We ran r2SCAN+U on K2Cu3O4 (No. 12) and found that its magnetic moment is 0.00 μB/formula unit.

We ran r2SCAN+rVV10 on C6H5ON2Cl (P21/c) and found that its magnetic moment is 0.00 μB/formula unit.

When Ni2InSbO6 (No. 146) is calculated with r2SCAN+U, the magnetic moment is 0.00 μB/formula unit.

We ran r²SCAN on CsCrMo2O8 (No. 164) (remark: other calculations of this phase find no net moment) and found that its magnetic moment is 3.0 μB/formula unit.

When Co2CuAl (No. 123) is calculated with GGA-PBE (remark: another spin order may be lower), the magnetic moment is 1.28 μB/formula unit.

When HfTe4 (P4/mcc) is calculated with HSE, the magnetic moment is 0.00 μB/formula unit.

We ran HSE06+D3 on Sb2SeS2 (No. 166) and found that its magnetic moment is 0.00 μB/formula unit.

When CaGaAlO4 (No. 11) is calculated with r²SCAN, the magnetic moment is 0.00 μB/formula unit.

We ran r²SCAN on Sc2CO (R-3m) and found that its magnetic moment is 0.00 μB/formula unit.

When NaLuSi2O4(OH)4 (C2) is calculated with r2SCAN+rVV10, the magnetic moment is 0.00 μB/formula unit.

We ran r²SCAN on Cs3KSn (No. 217) (remark: the magnetic order is undecided) and found that its magnetic moment is 0.23 μB/formula unit.

We ran r²SCAN on HfFe2Ni3 (No. 44) (remark: another spin order may be lower) and found that its magnetic moment is 6.29 μB/formula unit.

We ran r²SCAN on CaRuRh (No. 63) and found that its magnetic moment is 0.4 μB/formula unit.

When NaMnSb (No. 63) is calculated with r2SCAN+rVV10, the magnetic moment is 0.00 μB/formula unit.

When MnCrO2(OH)2 (No. 7) is calculated with r2SCAN+U, the magnetic moment is 7.00 μB/formula unit.

We ran r²SCAN on Co4Ge3Sb6Te3 (No. 148) and found that its magnetic moment is 0.00 μB/formula unit.

When CrSb3Se6S2 (No. 12) is calculated with vdW-DF-C09 (remark: another spin order may be lower), the magnetic moment is 1.86 μB/formula unit.

When SrPbTi2O6 (P4mm) is calculated with HSE, the magnetic moment is 0.00 μB/formula unit.

When K3Tl(TeO3)2 (P-3) is calculated with r²SCAN, the magnetic moment is 0.00 μB/formula unit.

When BaPdAl2O5 (No. 24) is calculated with r²SCAN, the magnetic moment is 0.00 μB/formula unit.

When MnRhTe (No. 216) is calculated with r²SCAN, the magnetic moment is 4.12 μB/formula unit.

We ran r²SCAN on kyanite-type Al2GeO5 (P-1) and found that its magnetic moment is 0.00 μB/formula unit.

When Ti4Ni2O (No. 227) is calculated with r²SCAN, the magnetic moment is 3.09 μB/formula unit.

When GdLi2Au3 (P4/mmm) is calculated with LDA (remark: another spin order may be lower), the magnetic moment is 7.08 μB/formula unit.